Simulation summary

crystal  symmetry  functional  result
Na2(N3)I  P2_1/c  r²SCAN  unit cell volume 249.2 Å³; number of atoms in the cell 12
Ca2MnN2  C2/m  r²SCAN  unit cell volume (20 atoms) 311.6 Å³
NaNbN2  I4_1/amd  r²SCAN  unit cell volume (16 atoms) 177.3 Å³; volume per atom 11.08 Å³
AlN (aluminium nitride)  P4_2/mnm  PET-OMAD-S (machine-learned potential)  unit cell volume 87.20 Å³; number of atoms in the cell 8